Computed values

orthorhombic RuCrSb2 in Pmc21 | v2-sregTM (remark: another spin order may be lower) | net magnetic moment per formula unit 2.98 μB
hexagonal CrNbO2 in P-6m2 | r2SCAN | total magnetic moment 0.00 μB per formula unit
orthorhombic Zr3N2 in Immm | r2SCAN | net magnetic moment 0.00 μB/formula unit
monoclinic Ca2ZnSi in P21/m | r2SCAN | net magnetic moment per formula unit 0.00 μB
Ti4Nb5Re in P4/m | r2SCAN | magnetic moment 0.00 μB/formula unit
tetragonal Mg7Mo5Rh8 in P4/mmm | r2SCAN | net magnetic moment 0.00 μB/formula unit
hexagonal LaPtCu in P63/mmc | PBEsol | net magnetic moment per formula unit 0.00 μB
orthorhombic AgCu2AsS4 in Pmn21 | HSE06 | net magnetic moment per formula unit 0.00 μB